Computed values

1. monoclinic FeCoC (No. 10), 1:1 superlattice: r2SCAN+SOC magnetic moment per atom 0.65 μ_B/atom
2. monoclinic Ni₂Co₃Te₃O₁₆ (No. 8): r2SCAN+U saturation magnetization 0.21 T
3. (101)-oriented tetragonal TiNiSi₂ surface (No. 129), 9.8 Å slab: vdW-DF electronic density of states near the Fermi level (within about 0.2 eV) 0.686 states/eV per atom
4. Mg5CdTeS2Se3 (Pmm2): DFT-HSE06 heat of formation -1.21 eV atom⁻¹
5. Sm2MgIrO6 (P21/c): DFT-HSE06 (remark: 4f moments left out) max. abs. magnetic moment per Ir atom (within atomic spheres) 0.51 Bohr magnetons
6. orthorhombic NaBaSn₂ (No. 38): r2SCAN+rVV10 atomic volume 35.8 Å3/atom
7. Nd4Ni3O10 (P21/c): DFT-HSE06 (remark: 4f moments left out) max. abs. magnetic moment per Ni atom (within atomic spheres) 1.42 Bohr magnetons
8. Na2Ca3Al2F14 (I213): DFT-HSE06 calculated min. direct gap 9.65 eV, calculated band-gap energy (incl. SOC) 9.59 eV
9. triclinic C₄H₅IN₂O (No. 2), under 8 GPa: r2SCAN+D3(BJ) me* 1.87 mₑ
10. (100)-oriented orthorhombic Ti₃MoGa₂ surface (No. 65), 8.5 Å slab: DFT-r2SCAN surface energy 2.24 J m-2
11. BaAuZn3 (I4mm): DFT-r2SCAN electron occupation of the 5p subshell per barium atom 6.0, band center ε_5p − EF of occupied Ba states -13.69 eV, electron occupation of the 5d subshell per gold atom 9.8, band center ε_5d − EF of occupied Au states -4.77 eV, electron occupation of the 3d subshell per zinc atom 10, band center ε_3d − EF of occupied Zn states -7.46 eV
12. monoclinic ScAsS₃ (No. 11): r2SCAN+rVV10, harmonic softest optical mode frequency at the Γ point (r2SCAN, negative for an unstable mode) 68 cm⁻¹, r2SCAN frequency of the highest-lying Γ phonon before the LO-TO correction 365 cm⁻¹, r2SCAN frequency of the softest cell-doubling mode (imaginary shown as negative) 21 cm⁻¹, largest imaginary phonon frequency (r2SCAN, given as negative, 0 if none) 0 cm⁻¹, highest r2SCAN phonon frequency 377 cm⁻¹, mode-averaged phonon frequency ω_avg from the r2SCAN meta-GGA 211 cm⁻¹
13. triclinic KHg (No. 2): DFT-r2SCAN G 4.7 GPa, Young's modulus of elasticity 12.4 GPa, Poisson's ratio 0.31, volumetric mass density 5.32 g/cm³, bulk modulus (K) 10.8 GPa, AU 2.2 [experiment: density = 5.47 g/cm³ (KHg type, triclinic)]
14. NbS₃-I (No. 2), conduction electrons: r2SCAN + SOC (remark: The undoped crystal's own electrons and holes change the coefficient by 10 μV/K or more up to 10¹⁹ per cm³ at 600 K and up to 10²⁰ at 900 K, and the second set's often at heavier doping and lower temperature too. Those values hang on the gap, and on giving electrons and holes the same relaxation time. r2SCAN usually makes a gap too narrow. HSE06 gives these bands a gap of 1.09 eV) Seebeck coefficient S at T = 600 K and doping concentration 1e+18 cm⁻³ -327 uV/K, Seebeck coefficient S at T = 600 K and doping concentration 1e+19 cm⁻³ -386 uV/K, Seebeck coefficient S at T = 600 K and doping concentration 1e+20 cm⁻³ -226 uV/K, Seebeck coefficient S at T = 600 K and doping concentration 1e+21 cm⁻³ -83 uV/K
15. interface of β-In₀.₅Al₀.₅GaO₃ with β-Al₁.₂₅In₀.₅Ga₀.₂₅O₃ on β-Al₀.₂₅In₀.₂₅Ga₁.₅O₃(2̄01): a dielectric-dependent hybrid + SOC CBO (β-Al1.25In0.5Ga0.25O3 relative to β-In0.5Al0.5GaO3) 0.508 eV, calculated energy gap of β-In0.5Al0.5GaO3 4.755 eV, calculated energy gap of β-Al₁.₂₅In₀.₅Ga₀.₂₅O₃ 5.571 eV
16. orthorhombic V₄WMo₃ (No. 47): DFT-r2SCAN real relative permittivity (n² − k²) at 633 nm -0.46, imaginary part of the dielectric constant at a wavelength of 633 nm 27
17. orthorhombic CaIn₂As (No. 38): r2SCAN+rVV10 heat of formation -0.59 eV atom⁻¹
18. triclinic K₂MoCl₄F₂ (No. 2): r2SCAN+U shifted to the HSE06 gap calculated absorption threshold measured from the band-gap energy 0.03 eV, direct-transition absorption onset at α = 10 × 10⁴ cm⁻¹ 4.02 eV, direct optical absorption coefficient α at λ = 589 nm 1.6 per μm, ideal solar conversion efficiency of a 0.5 micron thick PV cell without phonon-assisted absorption 11.8 %
19. Ga4BiAs3 (P-43m): r2SCAN+rVV10 magnetic moment per atom 0.00 μ_B/atom
20. orthorhombic Ba₄PdTaO₈ (No. 65): DFT-r2SCAN maximum on-site magnetic moment 0.58 Bohr magnetons, saturation magnetization 0.00 T, energy advantage of parallel spin alignment over the best alternative arrangement -42 meV per magnetic atom
21. orthorhombic CsCeMnO₃ (No. 63): r2SCAN+U me*[010] 0.43 mₑ, electron effective mass me* along the c direction 0.44 mₑ, conduction-band effective mass along a 0.47 mₑ
22. Nb3In (Pm-3n): DFT-r2SCAN L* (CIELAB colour) 80, redness (a*) 5, yellowness (b*) 1, C* value in CIELAB color space 5
23. tetragonal ScCu₂Zn₄ (No. 139): DFT-r2SCAN electron occupation of the 3d subshell per scandium atom 2.3, band center ε_3d − EF of occupied Sc states -2.06 eV, electron occupation of the 3d subshell per copper atom 9.8, band center ε_3d − EF of occupied Cu states -3.25 eV, electron occupation of the 3d subshell per zinc atom 10, band center ε_3d − EF of occupied Zn states -7.72 eV
24. B2 FeCo (Pm-3m), (110) surface: DFT-r2SCAN vacuum work function 4.92 eV
25. Lu8Te (P-62m): DFT-r2SCAN electron occupation of the 5p subshell per tellurium atom 4.4, band center ε_5p − EF of occupied Te states -4.42 eV
26. tetragonal InAl₄Sb₄As (No. 82): PET-OMAD-S+D3(BJ) (machine-learned potential) atomic volume 27.7 Å3/atom
27. litharge (PbO), +1.6% uniaxial deformation along [100]: r2SCAN+rVV10 wavenumber of the lowest-lying optical phonon at the Brillouin zone centre (negative if imaginary) 85.89 cm⁻¹
28. monoclinic MgPdZn₃ (No. 11): DFT-r2SCAN worst-axis ρ0λ 22.4 ×10⁻¹⁶ Ω m²
29. trigonal Ca₃Ni₂Cu₂Sb₄ (No. 164): DFT-r2SCAN real relative permittivity (n² − k²) at 633 nm 4.9, imaginary part of the dielectric constant at a wavelength of 633 nm 6.4
30. BaAg2SiS3Se (Cmm2): DFT-PBEsol me* 0.21 mₑ
31. trigonal Mo₂C (No. 162): DFT-r2SCAN N(EF) 0.64 per eV per atom
32. tetragonal Ba₂IrZnN (No. 123): rev-vdW-DF2 heat of formation -0.50 eV atom⁻¹